Simulation summary

orthorhombic Y$_3$Ni$_2$CuSi$_5$Se (Pmmn); r2SCAN meta-GGA; net magnetic moment: 0.00 μB per atom
beta-Eu$_2$SiO$_4$; r2SCAN meta-GGA; magnetisation: 1.68 T; lead of parallel spins over the best other order: 6 meV per magnetic atom [lab value: Eu2SiO4 (orthorhombic, Pnma): saturation moment per atom = 1.71 μB (powder, 0 K)]
Y5Zr4 (I4/mmm); r2SCAN meta-GGA; nearest neighbours (Zr–Zr): 3.07 Å; nearest neighbours (Y–Y): 3.31 Å
rhombohedral Ni-Zn-In compound Ni$_4$Zn$_3$In (R$\bar{3}$m); r2SCAN meta-GGA; absorption of a small sphere in water (400 to 700 nm): 27 μm²/μm³; absorption of a small sphere in water (700 to 1350 nm): 6.4 μm²/μm³
tetragonal YNi$_2$Ge$_2$ (yttrium nickel germanide) (P4/nmm); r2SCAN meta-GGA; wavelength (dip in reflectance): 410 nm; reflectance (dip in reflectance): 36 %
CaRhSi (P4/nmm); MACE-MPA-0 (machine-learned potential); formation energy: -0.86 eV per atom
tetragonal In$_2$HfBr$_5$Cl (I4mm); r2SCAN+rVV10; hole mass (in the ab plane): 1.4 m_e; hole mass (along c): 0.53 m_e
monoclinic Tl$_2$(C$_2$H$_2$O$_4$)(C$_2$O$_4$) (P2$_1$/c); r2SCAN with spin–orbit coupling; valence spin splitting: 0.00 meV; valence spin splitting coefficient α: 0.00 eV Å; conduction spin splitting: 0.00 meV; conduction spin splitting coefficient α: 0.00 eV Å
cubic Li$_6$Cu$_{16}$Si$_7$ (lithium copper silicide) (Fm$\bar{3}$m); r2SCAN meta-GGA; ratio of the second-greatest to the greatest of the three principal plasma energies: 1; share of sunlight that a flat surface absorbs: 39 %; transmittance of daylight through a film 10 nm thick: 37 %; plasmonic quality −ε1/ε2 at 633 nm: 0.47; reflectance at 633 nm: 56 %; contrast of the reflectance between polarisations at 633 nm: 0 points
rhombohedral MgZnSeS (R3m), V$_\text{Zn}$ defect; DD-RSH-CAM (remark: further charges may be stable); transition level below conduction band (+3/+2): 3.77 eV; transition level above valence band (+2/0): 1.03 eV; transition level below conduction band (+2/0): 2.83 eV; transition level above valence band (0/-1): 1.44 eV; transition level below conduction band (0/-1): 2.42 eV
Ba2InSbSe5 (Cmc21), Sn on In's site; HSE06 hybrid DFT (remark: further charges may be stable; By its imaginary polar vibration the perfect crystal would distort at 0 K, and these numbers are for the undistorted form); transition level above valence band (+1/-1): 1.17 eV; transition level below conduction band (+1/-1): 0.31 eV
orthorhombic Rb$_2$VCl$_5$ (rubidium vanadium chloride) (Fmm2); r2SCAN+U+rVV10; mean Bader basin volume (Rb): 28.1 Å³; mean Bader basin volume (V): 10.4 Å³; mean Bader basin volume (Cl): 32.5 Å³
monoclinic YP$_5$ (yttrium phosphide) (P2$_1$/m), temp. 600 K; r2SCAN meta-GGA; median free path (heat carriers): 26 nm; median speed (heat carriers): 3.2 km/s; median lifetime (heat carriers): 7.6 ps
tetragonal Zr-Ti-In compound Zr$_6$TiIn (P4/mmm); r2SCAN meta-GGA (remark: metallic, and in good metals electrons carry most of the heat); bulk over shear modulus: 2.46; longitudinal sound speed: 4.72 km/s; transverse sound speed: 2.42 km/s; mean sound speed: 2.72 km/s; Debye temperature: 287 K; minimum lattice thermal conductivity: 0.67 W/(m K)
monoclinic PdPtSe$_4$ (palladium platinum selenide) (P2/m); r2SCAN+rVV10; mean interband ε2 from 800 to 2500 nm: 34
SrCa2As2 (P-3m1), +2.4% biaxial strain in the (0001) plane, other dimensions held; r2SCAN meta-GGA; lowest optical phonon at the zone centre (negative if imaginary): 88.37 cm⁻¹; mean electronic relative permittivity: 6.463; long-wavelength refractive index (mean over directions): 2.542; birefringence (extraordinary less ordinary index): 0.083
monoclinic CuCrHfS$_4$ (copper chromium hafnium sulfide) (P2/m); r2SCAN meta-GGA; nearest neighbours (Cu–S): 2.41 Å; nearest neighbours (Cr–S): 2.44 Å; nearest neighbours (Hf–S): 2.53 Å
tetragonal Mo-Pt compound Mo$_5$Pt$_4$ (I4/mmm); DFT-LDA; density of states within about 0.2 eV of the Fermi level: 0.809 states/eV per atom
monoclinic Na-Ag-Sn compound Na$_3$Ag$_2$Sn$_4$ (C2/m); r2SCAN meta-GGA; field gradient Vzz (Ag): 13.7 ×10²¹ V/m²; field gradient's asymmetry (Ag): 0.09
monoclinic Na$_3$Li$_3$CrBr$_8$ (sodium lithium chromium bromide) (C2/m); r2SCAN+U+rVV10; energy above hull: 14 meV/atom; density: 3.61 g/cm³
TiFe2B4 (Immm); r2SCAN meta-GGA; elastic constant (C11): 578 GPa; elastic constant (C12): 106 GPa; elastic constant (C13): 71.2 GPa; elastic constant (C22): 365 GPa; elastic constant (C23): 71.0 GPa; elastic constant (C33): 533 GPa
tetragonal Sr$_2$Rh$_4$GeBi$_3$ (P$\bar{4}$m2); r2SCAN meta-GGA; states at the Fermi level per eV per atom of its element (Sr 4d): 0.43; states at the Fermi level per eV per atom of its element (Rh 4d): 0.69; states at the Fermi level per eV per atom of its element (Ge 4s): 0.039; states at the Fermi level per eV per atom of its element (Ge 4p): 0.47; states at the Fermi level per eV per atom of its element (Bi 6s): 0.033; states at the Fermi level per eV per atom of its element (Bi 6p): 0.42
iseite (Mn$_2$Mo$_3$O$_8$); r2SCAN+U; net magnetic moment: 0.00 μB per atom
triclinic C$_{15}$H$_{14}$BrNO (P$\bar{1}$); r2SCAN with spin–orbit coupling; valence spin splitting: 0.00 meV; valence spin splitting coefficient α: 0.00 eV Å; conduction spin splitting: 0.00 meV; conduction spin splitting coefficient α: 0.00 eV Å